Cs₃F₂Cl in P-3m1 by PBEsol → conventional cell volume (Z = 1) 183.0 Å³, volume per atom 30.49 Å³
LaNb₂Ir₂ in I4/mmm by r2SCAN → conventional cell volume 212.7 Å³, number of formula units Z 2